First-principles data

| Crystal | Symmetry | Method | Result |
|---|---|---|---|
| Mn6Co5Ni | Immm | r2SCAN meta-GGA | E_hull 55 meV per atom; energy of cohesion 4.13 eV atom⁻¹; density of states at the Fermi energy 0.68 per eV per atom; unrenormalized Sommerfeld coefficient γ0 19.3 mJ/(mol K²); theoretical density 8.13 g/cm^3 |
| Y2ZnSb4 | P-4m2 | r²SCAN+rVV10 | E_hull 28 meV per atom; energy of cohesion 3.88 eV atom⁻¹; density of states at the Fermi energy 0.30 per eV per atom; unrenormalized Sommerfeld coefficient γ0 4.97 mJ/(mol K²); theoretical density 6.66 g/cm^3; E_form (SOC) -0.801 eV atom⁻¹ |
| PdCu6 | R-3m | r2SCAN meta-GGA | E_hull 44 meV per atom; energy of cohesion 3.94 eV atom⁻¹; density of states at the Fermi energy 0.29 per eV per atom; unrenormalized Sommerfeld coefficient γ0 4.83 mJ/(mol K²); theoretical density 9.61 g/cm^3 |
| orthorhombic Zr2GaTe | Cmcm, #63 | r²SCAN+rVV10 | E_hull 0.0 meV per atom; energy of cohesion 5.30 eV atom⁻¹; density of states at the Fermi energy 0.36 per eV per atom; unrenormalized Sommerfeld coefficient γ0 3.36 mJ/(mol K²); theoretical density 7.12 g/cm^3; E_form (SOC) -0.922 eV atom⁻¹ |
| orthorhombic VPdPt | Imm2, #44 | r2SCAN meta-GGA | E_hull 12 meV per atom; energy of cohesion 5.30 eV atom⁻¹; density of states at the Fermi energy 0.57 per eV per atom; unrenormalized Sommerfeld coefficient γ0 4.02 mJ/(mol K²); theoretical density 13.49 g/cm^3; E_form (SOC) -0.478 eV atom⁻¹ |
| tetragonal MnRh6Sn | P4/mmm, #123 | r2SCAN meta-GGA | E_hull 65 meV per atom; energy of cohesion 5.13 eV atom⁻¹; density of states at the Fermi energy 0.85 per eV per atom; unrenormalized Sommerfeld coefficient γ0 16.08 mJ/(mol K²); theoretical density 11.42 g/cm^3; E_form (SOC) -0.231 eV atom⁻¹ |
| triclinic RbMgCo2Br8 | P-1, #2 | r²SCAN+U+rVV10 | E_hull 101 meV per atom; density of states at the Fermi energy 0.56 per eV per atom; unrenormalized Sommerfeld coefficient γ0 15.8 mJ/(mol K²); theoretical density 4.13 g/cm^3 |
| cubic CuTa4Te4Se4 | F-43m, #216 | r2SCAN meta-GGA | E_hull 15 meV per atom; energy of cohesion 4.85 eV atom⁻¹; density of states at the Fermi energy 0.62 per eV per atom; unrenormalized Sommerfeld coefficient γ0 19.0 mJ/(mol K²); theoretical density 8.38 g/cm^3; E_form (SOC) -0.625 eV atom⁻¹ |